Computed values

Task: estimate the r2SCAN+rVV10 result for palladium telluride (Pd5Te4) (C2/m, No. 12).
Answer: volumetric mass density 8.81 g/cm3, energy relative to competing phases 134 meV/atom, cohesive energy E_c 3.83 eV atom⁻¹ and electronic density of states at the Fermi level N(E_F) 0.45 per eV per atom

Task: estimate the DFT (r2SCAN) result for titanium tungsten nitride (Ti3WN6) (C2/m, No. 12).
Answer: volumetric mass density 5.23 g/cm3 and cohesive energy E_c 6.34 eV atom⁻¹

Q: What does DFT (r2SCAN) give for titanium tantalum carbide (Ti4Ta2C5) (C2/m, No. 12)?
A: The volumetric mass density is 8.09 g/cm3, the energy relative to competing phases is -25 meV/atom, the cohesive energy E_c is 7.57 eV atom⁻¹ and the electronic density of states at the Fermi level N(E_F) is 0.32 per eV per atom.

Q: What does r2SCAN+U give for AgCr3O8 (C2/m)?
A: The volumetric mass density is 4.07 g/cm3 and the energy relative to competing phases is -15 meV/atom.

Task: estimate the r2SCAN+rVV10 result for AlSnAsO4 (Pmc2_1, No. 26).
Answer: volumetric mass density 5.15 g/cm3, energy relative to competing phases 140 meV/atom and cohesive energy E_c 5.15 eV atom⁻¹

Task: estimate the r2SCAN+U result for magnesium iron scandium oxide (MgFeScO4) (P4_122, No. 91).
Answer: volumetric mass density 4.03 g/cm3 and energy relative to competing phases 43 meV/atom

Task: estimate the DFT (r2SCAN) result for BaSrCaB2O6 (Cm, No. 8).
Answer: volumetric mass density 4.366 g/cm3, nearest-neighbor distance averaged over all atoms 1.704 Å, a-axis length 9.508 Å, lattice constant b 5.364 Å, unit cell dimension c 6.559 Å and lattice parameter β (conventional cell) 119.5 deg

Task: estimate the DFT (r2SCAN) result for Sc2TiB4N (R-3m).
Answer: volumetric mass density 4.14 g/cm3, energy relative to competing phases 42 meV/atom, cohesive energy E_c 6.55 eV atom⁻¹ and electronic density of states at the Fermi level N(E_F) 0.25 per eV per atom

Q: What does hybrid DFT (HSE06) give for magnesium silver tin telluride (MgAg2SnTe4) (Fmm2, No. 42)?
A: The volumetric mass density is 5.352 g/cm3 and the nearest-neighbor distance averaged over all atoms is 2.787 Å.

Task: estimate the DFT (r2SCAN) result for the Ca-Au-Al compound CaAu5Al (I-4m2, No. 119) (remark: elastically unstable).
Answer: volumetric mass density 13.2 g/cm3

Q: What does DFT (r2SCAN) give for calcium aluminum germanide (CaAlGe3) (P-3m1, No. 164)?
A: The volumetric mass density is 4.21 g/cm3, the energy relative to competing phases is 18 meV/atom, the cohesive energy E_c is 3.85 eV atom⁻¹ and the electronic density of states at the Fermi level N(E_F) is 0.04 per eV per atom.

In experiments on Ti2AlC (P63/mmc), the density is 4.1 g/cm³ (211 MAX phase).
Q: What does DFT (r2SCAN) give for H-phase Ti2AlC?
A: The volumetric mass density is 4.04 g/cm3, the energy relative to competing phases is -13 meV/atom, the cohesive energy E_c is 5.94 eV atom⁻¹ and the electronic density of states at the Fermi level N(E_F) is 0.31 per eV per atom.